DFT results

1. Ge4S7O (space group P1): HISS unit-cell volume 275.6 Å³, number of atoms in the cell 12
2. InBiSe2 (space group C2/c): MACE-MPA-0 (machine-learned potential) unit-cell volume 470.3 Å³, number of formula units Z 4
3. rhombohedral Li$_{2}$ZrMoO$_{6}$ (lithium zirconium molybdenum oxide) (space group R3, #146): PBE unit-cell volume (hexagonal axes, Z = 3) 331.3 Å³
4. trigonal LaAlSi$_{2}$ (lanthanum aluminum silicide) (space group P-3m1, #164): r2SCAN unit-cell volume 173.9 Å³, number of atoms in the cell 8
5. orthorhombic In$_{4}$PAs$_{2}$Sb (space group Amm2, #38): PBEsol+D3(BJ) unit-cell volume 458.5 Å³, number of formula units Z 2
6. rhombohedral SnGeSeTe (space group R3m, #160): vdW-DF-cx unit-cell volume (hexagonal axes) 321.2 Å³, number of formula units Z 3
7. monoclinic Cs$_{7}$Ni$_{4}$F$_{15}$ (cesium nickel fluoride) (space group P2$_{1}$/c, #14): r2SCAN+U unit-cell volume (Z = 2) 980.7 Å³
8. GaAs (space group P63/mmc): LDA unit-cell volume 74.04 Å³, number of formula units Z 2, volume per atom 18.51 Å³
9. orthorhombic Ga$_{6}$PAs$_{5}$ (space group C222, #21): r2SCAN+D3(BJ)-ATM unit-cell volume (Z = 2) 529.3 Å³
10. SrSiO3 (space group I-4): r2SCAN unit-cell volume 603.2 Å³, number of atoms in the cell 40, volume per atom 15.08 Å³
11. Sr2Cu3Co2N3 (space group Pmmm): r2SCAN unit-cell volume (Z = 1) 158.3 Å³
12. NiAs-type aluminium arsenide (space group P6$_{3}$/mmc, #194): PBE+D3(BJ) unit-cell volume 71.66 Å³, number of formula units Z 2
13. tetragonal hafnium diantimonide (HfSb$_{2}$) (space group P4/nmm, #129): r2SCAN+rVV10+SOC unit-cell volume 143.3 Å³, number of formula units Z 2
14. rhombohedral Hg$_{2}$In$_{2}$S (mercury indium sulfide) (space group R-3m, #166): r2SCAN unit-cell volume (hexagonal axes, Z = 3) 372.0 Å³
15. KCrF3 (space group C2/m): PBE unit-cell volume (Z = 4) 306.8 Å³
16. cubic Na$_{2}$Pb$_{2}$(SO$_{4}$)$_{3}$ (space group I2$_{1}$3, #199): r2SCAN unit-cell volume (76 atoms) 1098 Å³